DFT results

[PBEsol] Rb2Mn3Se4 (Ibam), neutral Mn vacancy (site 2 of 2), 36-atom cell (remark: not the ground state): total magnetic moment per cell = 53 Bohr magnetons, maximum spin magnetic moment on a single atom = 4.236 Bohr magnetons
[mBJ] Na2GaI3 (C2/m), Te substituting for I (site 1 of 2), 1 in 15: total magnetic moment per cell = 1 Bohr magnetons, maximum spin magnetic moment on a single atom = 0.173 Bohr magnetons
[r²SCAN+D3(BJ)-ATM] AgC4N3 (Ima2), Pt substituting for Ag, 1 in 6: total magnetic moment per cell = 1 Bohr magnetons, maximum spin magnetic moment on a single atom = 0.391 Bohr magnetons
[HSE06] ZrSe3 (P21/m), Mo substituting for Zr, 1 in 12 (remark: doubtful): total magnetic moment per cell = 2 Bohr magnetons
[v2-sregTM] wadsleyite (magnesium orthosilicate) (Imma), iron dopant on a magnesium site (site 2 of 3), site fraction 1/16: total magnetic moment per cell = 3.989 Bohr magnetons, maximum spin magnetic moment on a single atom = 3.571 Bohr magnetons
[r2SCAN] palladium pyrophosphate (Pd2P2O7) (C2/c), copper dopant on a palladium site (site 2 of 2), site fraction 1/8: total magnetic moment per cell = 1 Bohr magnetons, maximum spin magnetic moment on a single atom = 0.718 Bohr magnetons
[HSE06] Ga4P3Sb (R3m), neutral phosphorus vacancy (site 2 of 3), supercell of 32 atoms (remark: doubtful): total magnetic moment per cell = 0.250 Bohr magnetons, maximum spin magnetic moment on a single atom = 0.047 Bohr magnetons
[MS2] CaAg2GeF8 (Cmmm), neutral antisite germanium on the silver sublattice, supercell of 24 atoms: total magnetic moment per cell = 1 Bohr magnetons, maximum spin magnetic moment on a single atom = 0.345 Bohr magnetons
[PBEsol] zircon scandium vanadate, tantalum dopant on a scandium site, site fraction 1/6 (remark: doubtful: the moment doesn't fit the electron count, so bands are partly filled on this k-mesh): total magnetic moment per cell = 1.185 Bohr magnetons, maximum spin magnetic moment on a single atom = 0.285 Bohr magnetons
[HISS] copper selenate (CuSeO4) (Pnma), nitrogen dopant on an oxygen site (1-fold site), site fraction 1/32: total magnetic moment per cell = 9 Bohr magnetons, maximum spin magnetic moment on a single atom = 0.850 Bohr magnetons
[LDA] ZrPd2O6 (P-31m), silver dopant on a palladium site, site fraction 1/6 (remark: doubtful): total magnetic moment per cell = 0.428 Bohr magnetons, maximum spin magnetic moment on a single atom = 0.138 Bohr magnetons
[AM05] K3PtH5 (P4/mbm), gold dopant on a platinum site, site fraction 1/4: total magnetic moment per cell = 1 Bohr magnetons, maximum spin magnetic moment on a single atom = 0.167 Bohr magnetons
[LDA] cinnabar (HgS) (P3221), Mo substituting for Hg, 1 in 12 (remark: doubtful: the moment doesn't fit the electron count, so bands are partly filled on this k-mesh): total magnetic moment per cell = 2.222 Bohr magnetons, maximum spin magnetic moment on a single atom = 1.618 Bohr magnetons
[r2SCAN] In3GaP3As (Amm2), neutral phosphorus vacancy (next to 1 Ga and 3 In), supercell of 32 atoms (remark: doubtful): total magnetic moment per cell = 0.333 Bohr magnetons, maximum spin magnetic moment on a single atom = 0.038 Bohr magnetons
[HSE06] CoNi2AgAl4 (P4/mmm), neutral silver vacancy, supercell of 32 atoms (remark: doubtful): total magnetic moment per cell = 7.031 Bohr magnetons
[PBEsol+SOC] PbPdF4 (I4/mcm), iron dopant on a palladium site, site fraction 1/4: total magnetic moment per cell = 4.088 Bohr magnetons, maximum spin magnetic moment on a single atom = 3.696 Bohr magnetons, largest magnitude of the atomic orbital moment μ_L = 0.025 Bohr magnetons
[r2SCAN] NaTl2AlF6 (Fm-3m), mercury dopant on a thallium site, site fraction 1/8: total magnetic moment per cell = 1 Bohr magnetons, maximum spin magnetic moment on a single atom = 0.559 Bohr magnetons
[r²SCAN+rVV10] RbLiCrO4 (P6_3), zinc dopant on a lithium site, site fraction 1/6: total magnetic moment per cell = 1 Bohr magnetons, maximum spin magnetic moment on a single atom = 0.278 Bohr magnetons
[r²SCAN+rVV10] MgMnVP2O8F2 (P-1), neutral fluorine vacancy, supercell of 30 atoms: total magnetic moment per cell = 13 Bohr magnetons, maximum spin magnetic moment on a single atom = 4.168 Bohr magnetons
[r2SCAN] AgCu2PS4 (Pmn2_1), bromine dopant on a sulfur site (site 1 of 3), site fraction 1/16: total magnetic moment per cell = 1 Bohr magnetons, maximum spin magnetic moment on a single atom = 0.188 Bohr magnetons
[HSE06] Cu3FeS4 (I-42m), Ni substituting for Fe, 1 in 4: total magnetic moment per cell = 10 Bohr magnetons, maximum spin magnetic moment on a single atom = 3.525 Bohr magnetons
[r²SCAN+rVV10] cobalt(III) chloride (CoCl3), neutral chlorine vacancy in a sheet, supercell of 32 atoms (remark: doubtful: the cell isn't fully relaxed): total magnetic moment per cell = 13 Bohr magnetons, maximum spin magnetic moment on a single atom = 2.720 Bohr magnetons
[PBEsol] Sc2GaAlN4 (Cm), silicon dopant on an aluminum site, site fraction 1/4 (remark: doubtful: the moment doesn't fit the electron count, so bands are partly filled on this k-mesh): total magnetic moment per cell = 0.662 Bohr magnetons, maximum spin magnetic moment on a single atom = 0.059 Bohr magnetons
[PBEsol] Hf2SnGeO8 (Pmmm), neutral germanium vacancy, supercell of 48 atoms: total magnetic moment per cell = 3.926 Bohr magnetons, maximum spin magnetic moment on a single atom = 0.534 Bohr magnetons